Simulation summary

cubic GaAs, As$_{Ga}$–In$_{Ga}$ center
functional: DFT-HSE06
association energy for p-type limit, E$_F$ = E$_v$ (> 0 is attractive): 0.02 eV
association energy for E$_F$ = E$_v$ + E$_g$/2 (> 0 is attractive): 0.00 eV
association energy for n-type limit, E$_F$ = E$_c$ (> 0 is attractive): -0.01 eV
association energy for neutral defects (> 0 is attractive): -0.01 eV

o-HfO$_2$ (Pca2$_1$, no. 29), Al$_{Hf}$–Mg$_{Hf}$ center
functional: DFT-HSE06
remark: the host may rearrange around Al_Hf–Mg_Hf(0); the host may rearrange around Mg_Hf(0)
association energy for neutral defects (> 0 is attractive): 1.30 eV

2H-WSe$_2$, Cl$_{Se}$–O$_{Se}$ center
functional: DFT-HSE06
association energy for Cl$_{Se}^{+}$ + O$_{Se}^{0}$ ⇌ (Cl$_{Se}$-O$_{Se}$)$^{+}$ (> 0 is attractive): 0.11 eV
association energy for Cl$_{Se}^{0}$ + O$_{Se}^{0}$ ⇌ (Cl$_{Se}$-O$_{Se}$)$^{0}$ (> 0 is attractive): 0.21 eV

tetragonal SnO, v$_{Sn}$–v$_{Sn}$ center
functional: DFT-HSE06
remark: the host may rearrange around v_Sn–v_Sn(-2)
association energy for p-type limit, E$_F$ = E$_v$ (> 0 is attractive): 0.18 eV
association energy for E$_F$ = E$_v$ + E$_g$/2 (> 0 is attractive): -0.43 eV
association energy for neutral defects (> 0 is attractive): 0.18 eV

beta-Si$_3$N$_4$ (P6$_3$/m, no. 176), P$_{Si}$–v$_{Si}$ center
functional: PBE0
remark: P_Si–v_Si(-5) may not be converged; P_Si–v_Si can rearrange into a lower defect; v_Si(-4) may not be converged; v_Si can rearrange into a lower defect
association energy for P$_{Si}^{-}$ + v$_{Si}^{4-}$ ⇌ (P$_{Si}$-v$_{Si}$)$^{5-}$ (> 0 is attractive): -0.47 eV

MgO (Fm$\bar{3}$m, no. 225), N$_{O}$–H$_{i}$ center
functional: DFT-HSE06
remark: N_O–H_i(+4) may not be converged
association energy for N$_{O}^{3+}$ + H$_{i}^{+}$ ⇌ (N$_{O}$-H$_{i}$)$^{4+}$ (> 0 is attractive): -0.60 eV

monoclinic ZrO2 (P21/c), Hf on Zr's site next to Ta on Zr's site
functional: PBE0
association energy for Hf$_{Zr}^{0}$ + Ta$_{Zr}^{+}$ ⇌ (Hf$_{Zr}$-Ta$_{Zr}$)$^{+}$ (> 0 is attractive): 0.01 eV
association energy for Hf$_{Zr}^{0}$ + Ta$_{Zr}^{0}$ ⇌ (Hf$_{Zr}$-Ta$_{Zr}$)$^{0}$ (> 0 is attractive): 0.00 eV

A-type La$_2$O$_3$, Ge$_{La}$–Hf$_{La}$ center
functional: DFT-r2SCAN
remark: the host may rearrange around Ge_La–Hf_La(-2)
association energy for Ge$_{La}^{3-}$ + Hf$_{La}^{+}$ ⇌ (Ge$_{La}$-Hf$_{La}$)$^{2-}$ (> 0 is attractive): 0.88 eV

α-Al$_2$O$_3$ (R$\bar{3}$c, no. 167), C$_{Al}$–v$_{O}$ center
functional: PBE0
remark: C_Al–v_O(-1) can rearrange into a lower defect; C_Al–v_O can rearrange into a lower defect
association energy for C$_{Al}^{-}$ + v$_{O}^{0}$ ⇌ (C$_{Al}$-v$_{O}$)$^{-}$ (> 0 is attractive): 2.51 eV

monoclinic Ga$_2$O$_3$, v$_{Ga}$–H$_{i}$ center
functional: PBE0
remark: v_Ga–H_i can rearrange into a lower defect; v_Ga can rearrange into a lower defect
association energy for v$_{Ga}^{3-}$ + H$_{i}^{+}$ ⇌ (v$_{Ga}$-H$_{i}$)$^{2-}$ (> 0 is attractive): 2.30 eV

alpha-quartz SiO2 (P3221), vacancy of Si next to interstitial H
functional: DFT-r2SCAN
remark: v_Si–H_i(-3) may not be converged; the host may rearrange around v_Si(-2)
association energy for v$_{Si}^{2-}$ + H$_{i}^{-}$ ⇌ (v$_{Si}$-H$_{i}$)$^{3-}$ (> 0 is attractive): 5.95 eV

HfSiO4 (I41/amd), P on Si's site next to a vacancy of Hf
functional: DFT-r2SCAN
remark: P_Si–v_Hf can rearrange into a lower defect
association energy for P$_{Si}^{+}$ + v$_{Hf}^{2-}$ ⇌ (P$_{Si}$-v$_{Hf}$)$^{-}$ (> 0 is attractive): 1.20 eV

bixbyite In$_2$O$_3$ (Ia$\bar{3}$, no. 206), Mg$_{In}$–Mg$_{In}$ center
functional: DFT-HSE06
association energy for Mg$_{In}^{0}$ + Mg$_{In}^{0}$ ⇌ (Mg$_{In}$-Mg$_{In}$)$^{0}$ (> 0 is attractive): 1.37 eV
association energy for Mg$_{In}^{-}$ + Mg$_{In}^{-}$ ⇌ (Mg$_{In}$-Mg$_{In}$)$^{2-}$ (> 0 is attractive): -0.43 eV

hexagonal GaN, Sc$_{Ga}$–Be$_{i}$ center
functional: DFT-HSE06
association energy for p-type limit, E$_F$ = E$_v$ (> 0 is attractive): 0.43 eV
association energy for E$_F$ = E$_v$ + E$_g$/2 (> 0 is attractive): 0.43 eV
association energy for n-type limit, E$_F$ = E$_c$ (> 0 is attractive): 0.43 eV
association energy for neutral defects (> 0 is attractive): 0.43 eV

fluorite CaF$_2$, O$_{F}$–Y$_{Ca}$ center
functional: PBE0
remark: the host may rearrange around O_F–Y_Ca(+2); the host may rearrange around O_F(+1)
association energy for O$_{F}^{+}$ + Y$_{Ca}^{+}$ ⇌ (O$_{F}$-Y$_{Ca}$)$^{2+}$ (> 0 is attractive): -0.45 eV

4H-SiC, Be$_{Si}$–O$_{C}$ center
functional: DFT-HSE06
association energy for Be$_{Si}^{2-}$ + O$_{C}^{2+}$ ⇌ (Be$_{Si}$-O$_{C}$)$^{0}$ (> 0 is attractive): 3.51 eV

BN (F-43m), O on N's site next to a vacancy of B
functional: DFT-r2SCAN
remark: v_B(-3) may not be converged
association energy for O$_{N}^{+}$ + v$_{B}^{3-}$ ⇌ (O$_{N}$-v$_{B}$)$^{2-}$ (> 0 is attractive): 4.02 eV

InGaZnO$_4$ (P2/m, no. 10), N$_{O}$–Sn$_{In}$ center, atomically ordered alloy
functional: PBE0
association energy for N$_{O}^{0}$ + Sn$_{In}^{+}$ ⇌ (N$_{O}$-Sn$_{In}$)$^{+}$ (> 0 is attractive): -0.63 eV
association energy for N$_{O}^{-}$ + Sn$_{In}^{+}$ ⇌ (N$_{O}$-Sn$_{In}$)$^{0}$ (> 0 is attractive): 0.56 eV

Ge-I, C$_{Ge}$–Sb$_{Ge}$ center
functional: DFT-r2SCAN
association energy for C$_{Ge}^{0}$ + Sb$_{Ge}^{+}$ ⇌ (C$_{Ge}$-Sb$_{Ge}$)$^{+}$ (> 0 is attractive): 0.01 eV

zinc-blende InP (F-43m), Be on In's site next to Mg on In's site
functional: DFT-HSE06
association energy for Be$_{In}^{-}$ + Mg$_{In}^{-}$ + 2 h⁺ ⇌ (Be$_{In}$-Mg$_{In}$)$^{0}$ (> 0 is attractive): 0.31 eV
association energy for Be$_{In}^{-}$ + Mg$_{In}^{-}$ ⇌ (Be$_{In}$-Mg$_{In}$)$^{2-}$ (> 0 is attractive): -0.29 eV

zinc-blende Si$_{0.5}$Ge$_{0.5}$, As$_{Si}$–H$_{i}$ center, atomically ordered alloy
functional: DFT-r2SCAN
remark: As_Si–H_i(0) can rearrange into a lower defect; As_Si–H_i can rearrange into a lower defect
association energy for As$_{Si}^{+}$ + H$_{i}^{-}$ ⇌ (As$_{Si}$-H$_{i}$)$^{0}$ (> 0 is attractive): 0.45 eV

cubic GaP, Mg$_{Ga}$–H$_{i}$ center
functional: DFT-HSE06
association energy for Mg$_{Ga}^{-}$ + H$_{i}^{+}$ ⇌ (Mg$_{Ga}$-H$_{i}$)$^{0}$ (> 0 is attractive): 0.78 eV
association energy for Mg$_{Ga}^{-}$ + H$_{i}^{-}$ ⇌ (Mg$_{Ga}$-H$_{i}$)$^{2-}$ (> 0 is attractive): -0.20 eV

ordered Hf$_{0.5}$Zr$_{0.5}$O$_2$ (Pc, no. 7), Al$_{Hf}$–v$_{O}$ center, atomically ordered alloy
functional: DFT-r2SCAN
association energy for Al$_{Hf}^{0}$ + v$_{O}^{2+}$ ⇌ (Al$_{Hf}$-v$_{O}$)$^{2+}$ (> 0 is attractive): 0.77 eV
association energy for Al$_{Hf}^{-}$ + v$_{O}^{2+}$ ⇌ (Al$_{Hf}$-v$_{O}$)$^{+}$ (> 0 is attractive): 1.15 eV
association energy for Al$_{Hf}^{-}$ + v$_{O}^{+}$ ⇌ (Al$_{Hf}$-v$_{O}$)$^{0}$ (> 0 is attractive): 0.86 eV
association energy for Al$_{Hf}^{-}$ + v$_{O}^{0}$ ⇌ (Al$_{Hf}$-v$_{O}$)$^{-}$ (> 0 is attractive): 0.40 eV
association energy for Al$_{Hf}^{-}$ + v$_{O}^{2-}$ ⇌ (Al$_{Hf}$-v$_{O}$)$^{3-}$ (> 0 is attractive): -0.25 eV

cubic diamond (C), Mg$_{C}$–v$_{C}$ center
functional: DFT-r2SCAN
association energy for Mg$_{C}^{+}$ + v$_{C}^{0}$ ⇌ (Mg$_{C}$-v$_{C}$)$^{+}$ (> 0 is attractive): 7.81 eV
association energy for Mg$_{C}^{0}$ + v$_{C}^{0}$ ⇌ (Mg$_{C}$-v$_{C}$)$^{0}$ (> 0 is attractive): 8.65 eV
association energy for Mg$_{C}^{-}$ + v$_{C}^{0}$ ⇌ (Mg$_{C}$-v$_{C}$)$^{-}$ (> 0 is attractive): 8.48 eV
association energy for Mg$_{C}^{-}$ + v$_{C}^{-}$ ⇌ (Mg$_{C}$-v$_{C}$)$^{2-}$ (> 0 is attractive): 7.76 eV

diamond cubic Si (Fd-3m), In on Si's site next to interstitial Ni
functional: DFT-r2SCAN
association energy for In$_{Si}^{-}$ + Ni$_{i}^{0}$ ⇌ (In$_{Si}$-Ni$_{i}$)$^{-}$ (> 0 is attractive): 0.11 eV

CuAu-I ordered In$_{0.5}$Ga$_{0.5}$As (P$\bar{4}$m2, no. 115), C$_{As}$–H$_{i}$ center, atomically ordered alloy
functional: DFT-r2SCAN
association energy for C$_{As}^{-}$ + H$_{i}^{+}$ ⇌ (C$_{As}$-H$_{i}$)$^{0}$ (> 0 is attractive): 1.41 eV

rutile SnO$_2$ (P4$_2$/mnm, no. 136), F$_{O}$–N$_{O}$ center
functional: PBE0
remark: F_O–N_O(+5) may not be converged; the host may rearrange around F_O–N_O(+5); N_O(+4) may not be converged; the host may rearrange around N_O(+4)
association energy for F$_{O}^{+}$ + N$_{O}^{4+}$ ⇌ (F$_{O}$-N$_{O}$)$^{5+}$ (> 0 is attractive): -0.99 eV

rutile (TiO$_2$), F$_{O}$–Mg$_{Ti}$ center
functional: DFT-HSE06
remark: sensitive to the host's soft mode; the host may rearrange around F_O–Mg_Ti(+1)
association energy for Fermi level at the host's own trapped hole's level (> 0 is attractive): 0.32 eV

zinc-blende AlAs (F$\bar{4}$3m, no. 216), O$_{As}$–Si$_{Al}$ center
functional: DFT-HSE06
association energy for p-type limit, E$_F$ = E$_v$ (> 0 is attractive): -0.73 eV
association energy for E$_F$ = E$_v$ + E$_g$/2 (> 0 is attractive): 0.37 eV
association energy for n-type limit, E$_F$ = E$_c$ (> 0 is attractive): 1.14 eV
association energy for neutral defects (> 0 is attractive): 1.79 eV

2H-MoS$_2$, Ta$_{Mo}$–v$_{S}$ center
functional: DFT-r2SCAN
association energy for Ta$_{Mo}^{-}$ + v$_{S}^{0}$ ⇌ (Ta$_{Mo}$-v$_{S}$)$^{-}$ (> 0 is attractive): 0.03 eV
association energy for Ta$_{Mo}^{-}$ + v$_{S}^{-}$ ⇌ (Ta$_{Mo}$-v$_{S}$)$^{2-}$ (> 0 is attractive): -0.49 eV